Mn2O6Pt [P-31m, No. 162], double counting: following, bands: pbesol, kelvin: 600, wavelength: 633; PBEsol+DMFT at 600 K with no U on the anions, paramagnetic, at long wavelengths; long-wave refractive index by DMFT 3.66